DFT results

HSE06 gives Li3In17N18 (Pm) a computed Eg (direct) of 0.80 eV.
r2SCAN+rVV10 predicts that Sr2CaSnS4 (P2/m) has a ΔE_hull of 57 meV per atom, an energy of cohesion of 4.68 eV per atom, a crystallographic density Dx of 3.75 g/cm³ and a ΔEf with SOC of -1.939 eV per atom.
r2SCAN + spin-orbit coupling gives p-type carriers in ScCuSi (P6̄2m) (remark: The undoped crystal's own electrons and holes change the coefficient by 10 μV/K or more up to 10²¹ per cm³ at 300 K, up to 10²¹ at 600 K and up to 10²¹ at 900 K, and the second set's often at heavier doping and lower temperature too. Those values, of which some even have their sign reversed, hang on the overlap, and on giving electrons and holes the same relaxation time. r2SCAN can close a real gap. HSE06 gives these bands no gap) a Seebeck coefficient at 600 K and a carrier concentration of 1e+18 cm⁻³ of -10 μV K⁻¹, a Seebeck coefficient at 600 K and a carrier concentration of 1e+19 cm⁻³ of -10 μV K⁻¹, a Seebeck coefficient at 600 K and a carrier concentration of 1e+20 cm⁻³ of -10 μV K⁻¹ and a Seebeck coefficient at 600 K and a carrier concentration of 1e+21 cm⁻³ of -1 μV K⁻¹.
r2SCAN+D4 gives α-manganese(II,III) oxide (remark: the highest of several in any direction; with HSE06's ε∞) a zone-centre longitudinal optic mode frequency of 710 cm⁻¹.
r2SCAN gives Mg₂PSe (Cmmm) a second-order elastic constant C11 of 118 GPa, a second-order elastic constant C12 of 19.1 GPa, a second-order elastic constant C13 of 40.7 GPa, a second-order elastic constant C22 of 108 GPa, a second-order elastic constant C23 of 40.7 GPa and a second-order elastic constant C33 of 105 GPa.
r2SCAN with HSE06 band edges gives Er/α-Ga₂O₃(112̄0) (remark: this method failed its lab check; 4f levels left out) a ΦBn of -0.06 eV and a ΦBp of 4.68 eV.
r2SCAN shifted to the HSE06 gap predicts that La₃AsO₃ (R3̄) has a n(0) of 2.48, an optical permittivity ε_opt of 6.16, a n at 589 nm of 2.55, a double refraction at long wavelengths of 0.028, an optical birefringence at 589 nm of 0.265 and an E_onset (direct absorption, α = 1/μm) of 1.49 eV.
r2SCAN predicts that MnAu₃ (I4/mmm) (remark: metallic, and in good metals electrons carry most of the heat) has a K/μ of 4.58, a P-wave velocity VP of 3.38 km/s, a transverse elastic wave velocity vt of 1.39 km/s, an average speed of sound of 1.57 km/s, a Debye temperature (ΘD) of 182 K and a minimum lattice thermal conductivity κ_min of 0.52 W m⁻¹ K⁻¹.